First-principles data

When MgCdHg8S8Se2 (space group C2) is calculated with optPBE-vdW, the unit cell volume is 1103 Å³ and the number of atoms in the cell is 40. When CaAl2Si2-type BaCd2As2 is calculated with LAK, the unit cell volume is 146.7 Å³ and the number of atoms in the cell is 5. We ran r2SCAN+U+rVV10 on rhombohedral cobalt hafnium tin oxide Co2HfSnO6 (space group R3) and found that its unit cell volume (hexagonal axes, 30 atoms) is 342.9 Å³. When tetragonal SrCaCd intermetallic (space group P4/nmm) is calculated with r2SCAN, the unit cell volume is 225.7 Å³ and the number of atoms in the cell is 6. We ran SevenNet-0 (machine-learned potential) on trigonal ordered MgS0.125Se0.875 (space group P3m1) and found that its unit cell volume (16 atoms) is 424.5 Å³. When In2GaAlAs3P (space group Cm) is calculated with HSE06, the unit cell volume is 398.0 Å³, the number of formula units Z is 2 and the volume per atom is 24.88 Å³. When rhombohedral Pb2ScSbO6 (lead scandium antimonate) (space group R3) is calculated with HSE06, the unit cell volume (hexagonal axes) is 573.0 Å³ and the number of atoms in the cell is 30. When α-calcium hydride is calculated with PET-OMat-S+D3(BJ) (machine-learned potential), the unit cell volume (12 atoms) is 136.1 Å³. When rhombohedral scandium indium gallium oxide Sc2InGaO6 (space group R3) is calculated with MACE-MPA-0+D3(BJ) (machine-learned potential), the unit cell volume (hexagonal axes) is 346.2 Å³, the number of formula units Z is 3 and the volume per atom is 11.54 Å³. We ran MACE-MPA-0+D3(BJ) (machine-learned potential) on Li2MgCdP2 (space group P-4m2) and found that its unit cell volume (6 atoms) is 105.8 Å³. We ran r2SCAN on rhombohedral RaBaPo2 (space group R-3m) and found that its unit cell volume (hexagonal axes, 12 atoms) is 584.3 Å³. We ran revPBE on cubic Pb (lead) (space group Fm-3m) and found that its unit cell volume is 131.8 Å³, its number of atoms in the cell is 4 and its volume per atom is 32.94 Å³. When hexagonal zinc copper phosphide ZnCuP (space group P-62m) is calculated with PET-OMAD-S (machine-learned potential), the unit cell volume is 122.0 Å³ and the number of formula units Z is 3. When cubic Au4CuIn intermetallic (space group F-43m) is calculated with LDA, the unit cell volume (24 atoms) is 434.2 Å³. We ran r2SCAN on CrIr2 (space group C2/m) and found that its unit cell volume (Z = 2) is 82.31 Å³. When Y3Ir2Ga2Sb2 (space group C2/m) is calculated with PBEsol, the unit cell volume is 366.9 Å³ and the number of formula units Z is 2. When β-tin silicon is calculated with PBEsol, the unit cell volume is 60.13 Å³ and the number of atoms in the cell is 4. We ran r2SCAN on orthorhombic tungsten molybdenum oxide W2MoO9 (space group Cmmm) and found that its unit cell volume (24 atoms) is 360.5 Å³. We ran MACE-MPA-0 (machine-learned potential) on orthorhombic indium platinum silicide InPtSi (space group Pnma) and found that its unit cell volume is 216.7 Å³ and its number of formula units Z is 4. We ran PBE+U on C15 yttrium dialuminide and found that its unit cell volume is 488.1 Å³ and its number of atoms in the cell is 24. When trigonal RbCaSbBr6 (space group P-31m) is calculated with AM05, the unit cell volume (Z = 2) is 710.9 Å³. When CoPtAl2 (space group P21) is calculated with HSE06 (remark: doubtful), the unit cell volume (Z = 2) is 109.2 Å³. We ran r2SCAN on CsK2Br3 (space group I4/mmm) and found that its unit cell volume is 493.3 Å³ and its number of atoms in the cell is 12. We ran PBEsol on MgCd2Zn4O7 (space group Cm) and found that its unit cell volume (Z = 2) is 297.0 Å³.